Computed values

Compound & Symmetry & Functional & Remark & Result \\
\hline
monoclinic NiZr$_2$Si & P2$_1$/m & r²SCAN & - & resistivity times mean free path along worst axis 23.4 ×10⁻¹⁶ Ω m² \\
V12CrSn3 & Pmmm & r²SCAN & metallic, and in good metals electrons carry most of the heat & bulk over shear modulus 1.90; longitudinal sound speed 5.50 km/s; transverse sound speed 3.06 km/s; mean sound speed 3.41 km/s; Debye temperature 414 K; minimum lattice thermal conductivity 1.1 W/(m K) \\